With DFT-PBE, we obtain for Cu5Pt3 (P-6m2) a cell volume (Z = 1) of 114.1 Å³.
Calculations on VTa (P-3m1) with DFT-PBE yield a volume of the unit cell of 65.87 Å³, a number of atoms in the cell of 4 and a volume per atom of 16.47 Å³.
With DFT-PBEsol, we obtain for NbZn2 (Fd-3m) a unit-cell volume of 346.6 Å³ and a number of atoms in the cell of 24.
With DFT-PBE, we obtain for Ba2Mn3Fe12Ga2 (R-3m) a conventional cell volume (hexagonal axes, Z = 3) of 823.6 Å³.
Calculations on ZnMn3O7 (P6_3) with DFT (r2SCAN) yield a unit cell volume of 458.0 Å³ and a number of formula units Z of 4.
Calculations on RhCu3 (I4/mmm) with DFT (r2SCAN) yield a cell volume V (8 atoms) of 97.19 Å³ and a volume per atom of 12.15 Å³.
With r²SCAN+rVV10, we obtain for Nb2SiTe4 (P2_1/c) a conventional cell volume of 723.5 Å³ and a number of atoms in the cell of 28.
Calculations on SrAuP (P-6m2) with AM05 yield a unit cell volume of 68.02 Å³ and a number of formula units Z of 1.
With PET-OMat-S (machine-learned potential), we obtain for TiWGe (P-62m) a volume of the unit cell of 143.3 Å³ and a number of formula units Z of 3.
With DFT-PBEsol, we obtain for CdAg5In2 (I4/mmm) a cell volume V of 291.6 Å³ and a number of atoms in the cell of 16.
Calculations on normal spinel Mg2SnO4 (Fd-3m) with DFT-PBEsol yield a unit cell volume (56 atoms) of 631.7 Å³.
With DFT-PBEsol, we obtain for LiCo6In3Sb3 (P-6m2) a unit cell volume of 200.5 Å³ and a number of formula units Z of 1.
Calculations on Co2PdPt4Cu (P4mm) with DFT (r2SCAN) yield a unit cell volume of 110.6 Å³ and a number of formula units Z of 1.
With DFT-PBEsol, we obtain for Ba3Ag4Sn2 (C2/m) a cell volume V of 550.1 Å³, a number of formula units Z of 2 and a volume per atom of 30.56 Å³.
With PET-OMAD-S (machine-learned potential), we obtain for Y2Sc3AlN6 (Cm) a volume of the conventional unit cell (24 atoms) of 287.3 Å³.
Calculations on CaZnMn4Se8 (F-43m) with DFT-PBEsol (remark: not the ground state) yield a unit-cell volume of 1256 Å³ and a number of formula units Z of 4.
Calculations on Tl2MnTe2 (Ibam) with r²SCAN+rVV10 yield a unit cell volume (Z = 4) of 664.0 Å³ and a volume per atom of 33.20 Å³.
Calculations on Al2BiSbO8 (Immm) with hybrid DFT (HSE06) yield a volume of the unit cell (Z = 2) of 253.7 Å³.
Calculations on Al2SbAs (P-6m2) with BEEF-vdW yield a volume of the unit cell of 255.9 Å³ and a number of formula units Z of 3.
Calculations on Nb3AlC2 (P-3m1) with DFT (LDA) yield a volume of the unit cell of 922.3 Å³ and a number of atoms in the cell of 72.
Calculations on Y5Fe2Te2 (Cmcm) with r²SCAN+rVV10 yield a cell volume (Z = 4) of 912.6 Å³.
With DFT (LDA), we obtain for YSc2N3 (P4/mmm) a volume of the conventional unit cell of 144.0 Å³, a number of formula units Z of 2 and a volume per atom of 12.00 Å³.
With DFT (r2SCAN), we obtain for Ti3MoCo2 (P4/mmm) a unit cell volume (Z = 1) of 83.09 Å³.
Calculations on GaTe (R3m) with PBE+D3(BJ) yield a conventional cell volume (hexagonal axes) of 357.8 Å³, a number of formula units Z of 6 and a volume per atom of 29.81 Å³.
With r²SCAN+rVV10, we obtain for AgAlGe2S4 (P2_1/c) a conventional cell volume of 681.9 Å³ and a number of formula units Z of 4.
Calculations on AgZr2 (I4/mmm) with PET-OMat-S (machine-learned potential) yield a conventional cell volume of 129.1 Å³ and a number of formula units Z of 2.
With DFT (LDA), we obtain for ordered Hf0.5Ti0.5Sn (P4/mmm) a unit cell volume of 78.68 Å³ and a number of atoms in the cell of 4.
With SevenNet-l3i5+D3(BJ) (machine-learned potential), we obtain for AlInN2 (Cm) a unit cell volume of 207.8 Å³ and a number of formula units Z of 4.
With DFT (r2SCAN), we obtain for K2BaMnV2O8 (P-3m1) a volume of the unit cell (14 atoms) of 206.7 Å³.
Calculations on CdZn7Te8 (R3m) with PET-OMAD-S (machine-learned potential) yield a unit cell volume (hexagonal axes) of 1380 Å³ and a number of formula units Z of 3.
With hybrid DFT (HSE06), we obtain for CuPTe3 (Cmc2_1) a conventional cell volume (20 atoms) of 531.3 Å³ and a volume per atom of 26.57 Å³.
Calculations on Ti2Rh4SiGe (Cmmm) with DFT-PBEsol yield a cell volume V (16 atoms) of 218.3 Å³.